DFT results

Compound & Symmetry & System & expt. & Functional & Remark & Result \\
\hline
Y2PdO4 & Pbca & at 300 K & - & DFT (r2SCAN) & - & median group velocity of heat-carrying phonons along the direction of lowest thermal conductivity 2.7 km/s; median relaxation time of heat-carrying phonons along the lowest-κ direction 8.9 ps \\
orthorhombic Ru$_2$CaGeP & Fmm2 & - & - & DFT (r2SCAN) & - & mean atomic volume 17 Å³/atom \\
BaAl2Te4 & I422 & - & - & r2SCAN+rVV10 and r2SCAN & - & maximum longitudinal piezoelectric stress coefficient 0.00 C m⁻²; maximum longitudinal piezoelectric coefficient d$_{33}$* 0.0 pC/N; max. piezo charge constant d (shear mode) 4.3 pC/N; hydrostatic piezoelectric strain coefficient (magnitude) 0.0 pC/N; largest longitudinal open-circuit electric field per unit uniaxial stress 0.0 mV m/N; max. thickness-mode k² 0.0 % \\
NaHg2AlF8 & C2/m & - & - & DFT (r2SCAN) & - & ⟨q$_{Bader}$⟩(Na) 0.91 e; ⟨q$_{Bader}$⟩(Hg) 1.37 e; ⟨q$_{Bader}$⟩(Al) 2.64 e; ⟨q$_{Bader}$⟩(F) -0.79 e \\
monoclinic Ir$_2$BaSi$_2$ & P2$_1$/c & neutral point defect V$_{Ir}$, 4e site (0.14, 0.67, 0.67), under Ir-rich conditions & - & DFT (r2SCAN) & - & defect formation enthalpy ΔH$_f$ 2.6 eV \\
orthorhombic NiSr$_3$ & Cmcm & - & - & r2SCAN+rVV10 & - & electronic density of states at the Fermi level N(E$_F$) 0.51 per eV per atom \\
tetragonal Cu$_6$As$_2$Se & P4/nmm & - & - & DFT (r2SCAN) & - & calculated density 7.91 g cm⁻³; signed distance to the hull of all other phases (positive above) 53 meV per atom; cohesive energy (E$_{coh}$) 3.52 eV/atom; density of states at the Fermi energy 0.29 per eV per atom \\
orthorhombic Ga$_2$PtTi & Cmcm & - & - & DFT (r2SCAN) & - & formation energy from the elements -0.7 eV/atom \\
orthorhombic ordered Sn$_{0.5}$Ge$_{0.5}$O$_2$ & Cmmm & point defect S$_{O}$ (next to 2 Ge and 1 Sn), substituted fraction x = 1/16 & - & PBE0 & - & calculated largest spacing between adjacent energy levels near the Fermi level 2.418 eV; calculated HOMO-LUMO gap 2.418 eV \\
SrZrPd2 & P4/mmm & -1.5% biaxial strain in the (001) plane, other dimensions held & - & PET-OMAD-S (machine-learned potential) & - & lowest zone-centre optic mode frequency (negative when imaginary) 72.38 cm-1 \\
rhombohedral PbGeB$_2$O$_6$ & R$\bar{3}$ & - & - & r2SCAN shifted to the HSE06 gap with spin–orbit coupling & - & static index of refraction (electronic only) 1.92; high-frequency dielectric constant ε$_∞$ 3.70; refractive index n (λ = 589 nm) 1.96; long-wavelength Δn 0.048; refractive-index anisotropy at 589 nm 0.053; ν$_d$ 35 \\
rhombohedral SnLa$_2$Sb & R$\bar{3}$m & - & - & r2SCAN+rVV10 & - & bulk modulus B 52 GPa \\
glassy (HfO$_2$)$_{0.68}$(SrO)$_{0.32}$ & - & - & - & DFT (r2SCAN) & a learned potential made the glass & zero-frequency dielectric constant 15.787 \\
monoclinic InSb$_2$S$_4$Cl & C2/m & - & - & r2SCAN+rVV10 & - & effective mass of electrons 0.45 m_0 \\
orthorhombic MoO$_2$Cl$_2$·H$_2$O & Pmn2$_1$ & mobile holes (h⁺) & - & HSE06 with spin–orbit coupling & - & S (900 K, doping 1e+18 cm⁻³) 877 μV K⁻¹; S (900 K, doping 1e+19 cm⁻³) 679 μV K⁻¹; S (900 K, doping 1e+20 cm⁻³) 480 μV K⁻¹; S (900 K, doping 1e+21 cm⁻³) 282 μV K⁻¹ \\
monoclinic Na$_3$K$_2$RbBr$_6$ & C2/m & - & - & r2SCAN+rVV10 shifted to the HSE06 gap & - & static index of refraction (electronic only) 1.65; high-frequency dielectric constant ε$_∞$ 2.73; refractive index n (λ = 589 nm) 1.68; long-wavelength Δn 0.005; refractive-index anisotropy at 589 nm 0.005; ν$_d$ 37 \\
K4Au2BiSb & Amm2 & - & - & r2SCAN+rVV10 & - & elastic stiffness C44 3.7 GPa; elastic stiffness C55 17.7 GPa; elastic stiffness C66 6.9 GPa \\
orthorhombic PdRu$_3$Zr$_2$Si$_3$ & Amm2 & (110) slab, 7.1 Å slab & - & DFT (r2SCAN) & - & average nearest-neighbor distance 2.436 angstrom; film thickness t from the outermost nuclear positions 6.060 angstrom; minimum interatomic distance 2.320 angstrom \\
Mg3Ag7Ga2 & I4/mmm & - & - & DFT (r2SCAN) & - & imaginary part of the interband dielectric function at 0.5 eV 93; imaginary part of the interband dielectric function at 0.75 eV 43; imaginary part of the interband dielectric function at 1 eV 17; imaginary part of the interband dielectric function at 1.25 eV 15; imaginary part of the interband dielectric function at 1.5 eV 15; imaginary part of the interband dielectric function at 2 eV 14 \\
monoclinic Ni$_4$Ti$_2$ZrHfGe$_4$ & Pm & sheared by +1.12% between the [010] and [001] axes & - & hybrid DFT (HSE06) & - & lowest zone-centre optic mode frequency (negative when imaginary) 114.0 cm-1 \\
trigonal ScMgAgF$_6$ & P$\bar{3}$1c & - & - & DFT (r2SCAN) & - & B/G 3.12; speed of longitudinal sound waves 4.39 km/s; shear-wave speed c$_s$ 2.08 km/s; average acoustic velocity 2.34 km/s; T$_{Debye}$ 289 K; amorphous limit of the lattice thermal conductivity 0.82 W/m-K \\
orthorhombic Al$_5$Sb$_3$Se$_3$ & Pmm2 & - & - & r2SCAN-L & - & direction-averaged hole mass m$_h$ (harmonic mean) 0.305 m_0 \\
Cs3SbO3 & P213 & at 300 K & - & r2SCAN+rVV10 & - & phonon frequency below which 50% of the heat is carried for a grain size of 100 nm 23 cm-1; phonon frequency below which 90% of the heat is carried for a grain size of 100 nm 62 cm-1 \\
cubic Ga$_2$Cu & Fm$\bar{3}$m & - & - & DFT (r2SCAN) & - & real relative permittivity (n² − k²) at 633 nm -0.09; ε″(633 nm) 17 \\
tetragonal Pt$_3$IrSi$_2$ & I$\bar{4}$2d & (110) slab & - & DFT (r2SCAN) & - & E$_{surf}$ 2.0 J m-2 \\
hexagonal Cd$_3$PrP$_3$ & P6$_3$/mmc & - & - & hybrid DFT (HSE06) & 4f levels left out & calculated minimum vertical gap between the valence and conduction bands 1.46 eV; calculated band gap in the presence of spin-orbit coupling 0.96 eV \\
rhombohedral Ga$_2$Sr$_3$O$_6$ & R$\bar{3}$ & - & - & HSEsol & - & mean atomic volume 16 Å³/atom \\
rhombohedral AuPt$_8$Ba$_3$ & R3m & - & - & DFT (r2SCAN) & - & electronic density of states N(E$_F$) with SO coupling 0.68 per eV per atom \\
zinc-blende CuCl & F-43m & - & formation enthalpy = -137.2 kJ/mol (nantokite, 298 K), cohesive energy = 143 kcal/mol, or 3.1 eV per atom (four-coordinate structure) & the RPA on formation and cohesion (on r2SCAN's orbitals) & - & formation energy E$_f$ at the RPA level -0.64 eV/atom; RPA cohesive energy 2.85 eV/atom \\
mullite-type Al$_4$Bi$_2$O$_9$ & - & - & - & DFT (r2SCAN) & - & bandgap temperature coefficient dE_g/dT at room temperature -0.52 meV/K; zero-point renormalisation (ZPR) of E$_g$ -395 meV; band gap renormalization at room temperature -480 meV; thermal shift of the energy gap on going from 0 to 300 K -85 meV; average electronic permittivity ε$_{el}$ 4.00 \\
B2 ZnPd & Pm$\bar{3}$m & - & - & DFT (r2SCAN) & - & Pd 4d electron count per atom (filled states) 9.6; palladium 4d band centre (filled states only, Fermi level at zero) -3.40 eV; Zn 3d electron count per atom (filled states) 10; zinc 3d band centre (filled states only, Fermi level at zero) -7.55 eV \\
orthorhombic Sn$_2$AuFr & Cmcm & - & - & DFT (r2SCAN) & - & electronic density of states N(E$_F$) with SO coupling 0.20 per eV per atom \\